Calculated properties

When Pb4Fe2RuIrSr2 (space group C222, No. 21) is calculated with optB88-vdW, the total magnetic moment per atom is 0.48 μB/atom. We ran DFT-r2SCAN on Dy2Ga2Al (space group C2/m) (remark: 4f moments left out) and found that its total magnetic moment per atom is 0.13 μB/atom.